Computed values

Formula, Symmetry, Method, Remark, Average volume per atom [Å³/atom]
monoclinic Sr2Sb2O5, C2/m, LDA, doubtful: it relaxed to a cell whose proportions differ from the given one's by over 8%, 16.4